DFT-r2SCAN run on IrNi3Sn4Sr2 (P-4m2, #115) finished: volume = 21 Å³ per atom
DFT-r2SCAN run on F8Np2Tl (C2/m, #12) finished: nearest neighbours (Np–F) = 2.32 Å, nearest neighbours (Tl–F) = 2.90 Å
DFT-r2SCAN run on AlHfTi6 (P-3m1, #164), periodic 2/2 multilayer finished: formation energy = -0.1 eV per atom
DFT-r2SCAN run on MoPt2Al4 (R-3m), on the lattice of CrPt2Al4 finished: bulk modulus = 185 GPa
DFT-r2SCAN run on CoGa5La3 (P-62m, #189) finished: resistivity times mean free path along worst axis = 44.7 ×10⁻¹⁶ Ω m²
DFT-r2SCAN run on Au2BaO4 (I41/a, #88) finished: specific heat at 300 K = 0.237 J/(g K)
r2SCAN+rVV10 run on LuNi (Pnma, #62) finished: bulk modulus = 99 GPa
DFT-r2SCAN run on Na4ZnP6O18·6H2O (P-1, #2) finished: elastic constant (C45) = 1.0 GPa, elastic constant (C46) = -0.3 GPa, elastic constant (C56) = -1.0 GPa
DFT-r2SCAN run on cubic perovskite barium titanate, P = 8 GPa finished: calculated band gap = 2.3 eV [experiment: BaTiO3 (Pm-3m) at ambient pressure: band gap 3.41 eV (thermal gap from high-temperature equilibrium conductivity (above 600 C), conductivity minimum vs PO2)]
r2SCAN+rVV10 with HSE06 band edges run on Fm-3m MgO(100) covered by Pnma Ca2Si(100) finished: valence offset (film less substrate) = 4.31 eV, conduction offset (film less substrate) = -1.71 eV
r2SCAN+rVV10 run on CNb2Se2 (R-3m, #166) finished: nearest neighbours (Nb–C) = 2.24 Å, nearest neighbours (Nb–Se) = 2.62 Å
r2SCAN shifted to the HSE06 gap run on Cs3O21P7Pb2 (P-1, #2) finished: refractive index at 589 nm (at 40° from b) = 1.66, refractive index at 589 nm (at 37° from a) = 1.66, refractive index at 589 nm (at 41° from c) = 1.68